crystal & symmetry & functional & remark & magnetic moment [μB/formula unit] \\
\hline
FeNi$_{6}$Pt & Cmcm & DFT-PBEsol & another spin order may be lower & 6.90 \\